When RhVO4 (space group Imma) is calculated with r2SCAN+U, the density is 5.81 g/cc, the decomposition energy (negative if stable) is 30 meV atom⁻¹ and the DOS(EF) is 0.13 per eV per atom.
When trigonal Li4PtAg4Sn3 (space group #156) is calculated with r2SCAN, the density is 8.08 g/cc, the decomposition energy (negative if stable) is 32 meV atom⁻¹, the cohesive energy is 3.11 eV/atom and the DOS(EF) is 0.26 per eV per atom.
When PaB12 (space group Fm-3m) is calculated with r2SCAN, the density is 5.69 g/cc, the decomposition energy (negative if stable) is -58 meV atom⁻¹, the cohesive energy is 6.51 eV/atom and the DOS(EF) is 0.28 per eV per atom.
We ran r2SCAN on orthorhombic CoRu (space group #51) and found that its density is 10.95 g/cc, its decomposition energy (negative if stable) is 183 meV atom⁻¹, its cohesive energy is 5.33 eV/atom and its DOS(EF) is 0.98 per eV per atom.